Simulation summary

Crystal  Space group  Method  Result
K2NaCuF6  Fm-3m  r2SCAN meta-GGA  3p orbital population per K atom (occupied states) 6.0; centre of gravity of the occupied K 3p states with respect to the top of the valence band -9.92 eV; 3d orbital population per Cu atom (occupied states) 8.7; centre of gravity of the occupied Cu 3d states with respect to the top of the valence band -3.10 eV; 2p orbital population per F atom (occupied states) 5.7; centre of gravity of the occupied F 2p states with respect to the top of the valence band -1.71 eV
Ac5Os2O12  C2/m  r2SCAN meta-GGA  2p orbital population per O atom (occupied states) 4.7; centre of gravity of the occupied O 2p states with respect to the top of the valence band -3.76 eV
Bi2ZnZrO6  R3, no. 146  r2SCAN meta-GGA  6s orbital population per Bi atom (occupied states) 1.8; centre of gravity of the occupied Bi 6s states with respect to the top of the valence band -8.13 eV; 6p orbital population per Bi atom (occupied states) 1.3; centre of gravity of the occupied Bi 6p states with respect to the top of the valence band -3.50 eV; 3d orbital population per Zn atom (occupied states) 9.9; centre of gravity of the occupied Zn 3d states with respect to the top of the valence band -4.35 eV
MgMnInO4  P4122  r2SCAN+U  3d orbital population per Mn atom (occupied states) 4.9; centre of gravity of the occupied Mn 3d states with respect to the top of the valence band -3.86 eV; 5s orbital population per In atom (occupied states) 0.5; centre of gravity of the occupied In 5s states with respect to the top of the valence band -5.87 eV; 5p orbital population per In atom (occupied states) 0.7; centre of gravity of the occupied In 5p states with respect to the top of the valence band -4.47 eV
Cs2Hg3Br8  C2/m  r2SCAN+rVV10  5p orbital population per Cs atom (occupied states) 6.0; centre of gravity of the occupied Cs 5p states with respect to the top of the valence band -6.57 eV; 5d orbital population per Hg atom (occupied states) 9.9; centre of gravity of the occupied Hg 5d states with respect to the top of the valence band -5.38 eV; 4p orbital population per Br atom (occupied states) 5.6; centre of gravity of the occupied Br 4p states with respect to the top of the valence band -1.09 eV
CrB-type LaGa  Cmcm  r2SCAN meta-GGA  5d orbital population per La atom (occupied states) 2.0; La 5d-band center vs. E_F (occupied states) -1.44 eV; 4f orbital population per La atom (occupied states) 0.1; La 4f-band center vs. E_F (occupied states) -0.97 eV; 4s orbital population per Ga atom (occupied states) 1.1; Ga 4s-band center vs. E_F (occupied states) -5.89 eV
spinel silver molybdate  -  r2SCAN meta-GGA  4d orbital population per Ag atom (occupied states) 9.9; centre of gravity of the occupied Ag 4d states with respect to the top of the valence band -1.55 eV; 4d orbital population per Mo atom (occupied states) 3.5; centre of gravity of the occupied Mo 4d states with respect to the top of the valence band -4.84 eV; 2p orbital population per O atom (occupied states) 4.8; centre of gravity of the occupied O 2p states with respect to the top of the valence band -3.43 eV
Zr3O  R-3c, no. 167  r2SCAN meta-GGA  4d orbital population per Zr atom (occupied states) 2.9; Zr 4d-band center vs. E_F (occupied states) -1.66 eV; 2p orbital population per O atom (occupied states) 4.8; O 2p-band center vs. E_F (occupied states) -7.05 eV